According to DFT-PBEsol, TaVH (Cm, No. 8) has a unit cell volume of 66.45 Å³, a number of formula units Z of 2 and a volume per atom of 11.07 Å³.
At the PET-OMat-S (machine-learned potential) level, GdNi5 (P6/mmm) shows a conventional cell volume (Z = 1) of 81.78 Å³ and a volume per atom of 13.63 Å³.
According to PBE+D3(BJ), Ga2TeSe (R3m, No. 160) has a unit-cell volume (hexagonal axes) of 326.5 Å³ and a number of formula units Z of 3.
At the rev-vdW-DF2 level, Hf3PtS2Se6 (P2/m, No. 10) shows a unit cell volume of 280.8 Å³ and a number of atoms in the cell of 12.
According to DFT-HSE06, BaV2O2F8 (P-1) has a volume of the unit cell of 1251 Å³ and a number of formula units Z of 4.
According to DFT-r2SCAN, Y8P3S4 (C2/m, No. 12) has a cell volume V of 689.4 Å³, a number of formula units Z of 2 and a volume per atom of 22.98 Å³.
At the r2SCAN+rVV10 level, HfV2Mn (Immm, No. 71) shows a volume of the conventional unit cell (Z = 2) of 114.8 Å³.
According to DFT-PBEsol, Bi2Pd (I4/mmm) has a unit cell volume of 144.5 Å³ and a number of atoms in the cell of 6.